Computed values

Calculations on Ba₂ZnN in Pnma, no. 62 with r²SCAN+rVV10 yield an orbital-resolved DOS at EF for Ba 5d (eV⁻¹ per Ba atom) of 0.60, an orbital-resolved DOS at EF for Zn 3d (eV⁻¹ per Zn atom) of 0.008 and an orbital-resolved DOS at EF for N 2p (eV⁻¹ per N atom) of 0.17.

With DFT-PBEsol, we obtain for InAlSb2 in P-4m2 (+2% biaxial strain in the (001) plane) a cell volume per atom of 32.2 Å³/atom.

Calculations on chalcopyrite-type BeSiP₂ with HSE06 + SOC yield a 900 K conductivity-to-relaxation-time ratio (undoped) of 0.00014 ×10¹⁸ per Ω m s.

With DFT-HSE06, we obtain for C₇H₂₀Cl₃CoN₄O₅ in Pc, no. 7 a calculated Eg (direct) of 4.49 eV and a calculated electronic band gap Eg with SOC included of 4.47 eV.

With DFT-r2SCAN, we obtain for VMnRuZn in F4̄3m, no. 216 an occupation n_3d per Zn atom of 9.9 and an occupied Zn 3d band centre relative to EF of -7.51 eV.

Calculations on Tm₂OS₂ in P2₁/c, no. 14 with DFT-r2SCAN yield a strongest IR peak position of 411 1/cm, an intensity of the strongest infrared line of 365 km/mol, an IR intensity summed over all modes of 3129 km/mol and a highest longitudinal-optic (LO) polar mode frequency of 513 1/cm.

Calculations on NiPt₂ in Pnma, no. 62 with DFT-r2SCAN yield a plasma energy of 5.22 eV, a root mean square (RMS) electron velocity on the Fermi surface of 4.89 ×10⁵ m/s, a ρ0λ product of 10.5 ×10⁻¹⁶ Ω m², a lowest plasma frequency ωp of 4.10 eV, a largest intraband plasma frequency of 6.77 eV and a best-axis ρλ of 6.32 ×10⁻¹⁶ Ω m².

With PET-MAD-S 1.6 (machine-learned potential), we obtain for La₂TeSeHF in Imm2, no. 44 a bulk modulus B0 of 70 GPa.